Co2AgAl2 (Cm) by HISS (remark: doubtful) -> cell volume V (Z = 2) 145.0 Å³
Mn3CrRh4Te4 (P-4m2) by DFT (r2SCAN) -> cell volume V (12 atoms) 231.1 Å³
monoclinic Zr2TiTe6 (zirconium titanium telluride) (C2/m) by rev-vdW-DF2 -> cell volume V (Z = 2) 517.6 Å³
Zr3TeS5 (P31m) by PET-OMAD-S+D3(BJ) (machine-learned potential) -> cell volume V (Z = 1) 197.0 Å³, volume per atom 21.89 Å³
half-Heusler SnPtSc by DFT (r2SCAN) -> cell volume V (12 atoms) 259.4 Å³, volume per atom 21.62 Å³
tetragonal YbNiZnSi2 (ytterbium nickel zinc silicide) (I-4m2) by DFT (r2SCAN) -> cell volume V (Z = 2) 155.7 Å³, volume per atom 15.57 Å³
cubic Cs2AuBr (cesium gold bromide) (Fm-3m) by DFT (r2SCAN) -> cell volume V 643.6 Å³, number of atoms in the cell 16, volume per atom 40.22 Å³
triclinic Mo2W2SeS7 (P1) by GFN1-xTB (tight binding) (remark: doubtful: it relaxed to a cell whose proportions differ from the given one's by over 8%) -> cell volume V 208.7 Å³, number of formula units Z 1, volume per atom 17.39 Å³
monoclinic Ag5IF4 (C2/m) by DFT (r2SCAN) -> cell volume V (Z = 2) 331.2 Å³, volume per atom 16.56 Å³
orthorhombic intermetallic BaZnIn4 (Cmcm) by DFT (r2SCAN) -> cell volume V (24 atoms) 648.5 Å³, volume per atom 27.02 Å³
orthorhombic Ga4Zr14Sc2CsSi10Sb2 (Cmmm) by DFT (r2SCAN) -> cell volume V (66 atoms) 1308 Å³
orthorhombic Cu2AgAsS4 (Fmm2) by MACE-MPA-0 (machine-learned potential) -> cell volume V (32 atoms) 637.3 Å³, volume per atom 19.92 Å³